Calculated properties

Formula & Space group & Theory & Result \\
\hline
trigonal VNBr & P-3m1, no. 164 & PBE+D3(BJ) & cell volume V 185.2 Å³; number of formula units Z 4 \\
CaLaIr7 & R-3m & PBE & cell volume V (hexagonal axes) 979.0 Å³; number of atoms in the cell 54; volume per atom 18.13 Å³ \\
polydymite (Ni3S4) & - & r2SCAN & cell volume V 836.6 Å³; number of formula units Z 8; volume per atom 14.94 Å³ \\
breithauptite (NiSb) & P63/mmc & PBEsol & cell volume V 67.33 Å³; number of formula units Z 2 \\
Ag2Bi2O3 & P-1 & r2SCAN+rVV10 & cell volume V 1227 Å³; number of formula units Z 10 \\
cubic Au & Im-3m, no. 229 & EAM (force field) & cell volume V 34.51 Å³; number of atoms in the cell 2 \\
α-Al2O3 & - & r2SCAN & cell volume V (hexagonal axes, Z = 6) 254.4 Å³; volume per atom 8.480 Å³ \\
ZrW2Mn9 & R-3m & r2SCAN & cell volume V (hexagonal axes) 501.1 Å³; number of atoms in the cell 36; volume per atom 13.92 Å³ \\
hexagonal ScMnNi4 & P6_3mc, no. 186 & r2SCAN & cell volume V 152.6 Å³; number of formula units Z 2 \\
Y2GaSi2 & C2/m & r2SCAN+D3(BJ) & cell volume V (Z = 2) 201.1 Å³; volume per atom 20.11 Å³ \\
CsSc17Hf8Se28S14 & C2/m & r2SCAN+rVV10 & cell volume V (136 atoms) 3563 Å³ \\
cubic Ir3Ga4Ge3 & Im-3m, no. 229 & r2SCAN & cell volume V 669.6 Å³; number of atoms in the cell 40 \\
Be2Mg2STe3 & Pmm2 & r2SCAN & cell volume V 201.8 Å³; number of formula units Z 1; volume per atom 25.22 Å³ \\
V2O3F & Pc & r2SCAN+U & cell volume V (Z = 2) 124.0 Å³ \\
GaAl3As2Bi2 & P3m1 & HSE06 & cell volume V 218.1 Å³; number of atoms in the cell 8; volume per atom 27.26 Å³ \\
tetragonal NbTeF2 & P4/mmm, no. 123 & PBEsol & cell volume V 87.93 Å³; number of formula units Z 1; volume per atom 21.98 Å³ \\